formula, symmetry, system, functional, remark, result
BaS₄O₁₃, No. 15, electron carriers, r²SCAN+SOC, -, thermoelectric power (TEP) at room temperature with doping of 1e+18 per cubic centimetre -469 μV K⁻¹; thermoelectric power (TEP) at room temperature with doping of 1e+19 per cubic centimetre -275 μV K⁻¹; thermoelectric power (TEP) at room temperature with doping of 1e+20 per cubic centimetre -108 μV K⁻¹; thermoelectric power (TEP) at room temperature with doping of 1e+21 per cubic centimetre -19 μV K⁻¹
Pd₂CuP, No. 62, -, r2SCAN, -, Pd 4d partial density of states at the Fermi level per eV per Pd atom 0.26; Cu 3d partial density of states at the Fermi level per eV per Cu atom 0.13; P 3p partial density of states at the Fermi level per eV per P atom 0.44
(ClO₂)GeF₅, No. 20, -, r²SCAN+rVV10 and r²SCAN, -, position of the strongest Raman peak 1131 cm^-1; percentage of the total Raman spectral area in the strongest line 20; scattering efficiency of the strongest Raman-active phonon 220 ×10⁻⁹ per cm per sr; sum of the scattering efficiencies of all Raman lines 1100 ×10⁻⁹ per cm per sr; mean optical dielectric constant 2.47
Ca₂Au₃Ga₅, No. 72, -, r2SCAN, -, computed SOC-corrected band gap 0.00 eV
K2Na3InO4, Pnnm, -, r²SCAN shifted to the HSE06 gap, -, long-wavelength index of refraction 1.69; ion-clamped dielectric constant 2.87; real refractive index (589 nm) 1.74; birefringence in the long-wavelength limit 0.010; optical birefringence at 589 nm 0.009; Abbe no. 18
ordered GaP₀.₆Sb₀.₄, No. 119, -, BEEF-vdW, -, lowest zone-center optical phonon frequency (negative if imaginary) 44.83 cm^-1
Sr₃Ca₅Mn₇FeO₂₄, No. 8, -, r²SCAN+U, -, nearest-neighbour bond length d(Mn–O) 1.87 Å; nearest-neighbour bond length d(Fe–O) 1.88 Å; nearest-neighbour bond length d(Ca–O) 2.34 Å; nearest-neighbour bond length d(Sr–O) 2.53 Å
BaCaMgAs₂, No. 36, -, r²SCAN+SOC, "The undoped crystal's own electrons and holes change the coefficient by 10 μV/K or more up to 10¹⁸ per cm³ at 900 K, and the second set's often at heavier doping and lower temperature too. Those values hang on the gap, and on giving electrons and holes the same relaxation time. r2SCAN usually makes a gap too narrow. HSE06 gives these bands a gap of 1.19 eV", "σaa/τ at zero doping and T = 600 K 0.00046 ×10¹⁸ per Ω m s; σaa/τ at zero doping and T = 900 K 0.020 ×10¹⁸ per Ω m s; undoped conductivity σ along lattice vector b divided by scattering time τ at 600 K 0.00012 ×10¹⁸ per Ω m s; undoped conductivity σ along lattice vector b divided by scattering time τ at 900 K 0.0045 ×10¹⁸ per Ω m s; σc/τ (undoped, 600 K) 0.00037 ×10¹⁸ per Ω m s; σc/τ (undoped, 900 K) 0.015 ×10¹⁸ per Ω m s"
NaFeAlH₆, No. 149, -, r2SCAN, -, in-plane (ab) hole effective mass 7.0 m0; effective mass of holes in the c direction 31 m0
SrLa₃Co₂Ti₂O₁₂, No. 21, -, r²SCAN+U, -, principal EFG component Vzz at the Sr site 6.75 ×10²¹ V/m²; ηQ(Sr) 0.25; abs(CQ) for Sr 49.8 MHz; highest ν_NQR(Sr) 8.25 MHz; principal EFG component Vzz at the Co site -11.3 ×10²¹ V/m²; ηQ(Co) 0.91
Ga₂GeSe, No. 122, -, r2SCAN, -, mean energy of the filled germanium 4p states measured from the valence band edge -2.42 eV; number of electrons in occupied 4p states per Se atom 4.4; mean energy of the filled selenium 4p states measured from the valence band edge -3.66 eV
Pd₃Pt₄In₂, No. 12, -, r2SCAN, -, principal EFG component Vzz at the In site -2.54 ×10²¹ V/m²; ηQ(In) 0.38; abs(CQ) for In 47.4 MHz; highest ν_NQR(In) 7.81 MHz